Within r2SCAN+U, CoPtO₂ (space group R-3m) is found to have a specific heat capacity at 300 K of 0.246 J g⁻¹ K⁻¹ and an electronic part of the specific heat of 0.4 J/(mol K).
SrH4P2O6 (space group P-1) was studied in r2SCAN+rVV10, where its constant-volume heat capacity at 50 K equals 38 J/(mol K), its constant-volume heat capacity at 100 K equals 86 J/(mol K), its constant-volume heat capacity at 200 K equals 136 J/(mol K), its constant-volume heat capacity at 298 K equals 173 J/(mol K), its constant-volume heat capacity at 600 K equals 242 J/(mol K) and its constant-volume heat capacity at 1000 K equals 280 J/(mol K).